When AlB2-type HfB2 in P6/mmm is calculated with rVV10, the formation energy is -0.93 eV/atom. In experiments on HfB2 (P6/mmm), the formation enthalpy is -80 kcal/mol, or -1.16 eV/atom (298 K).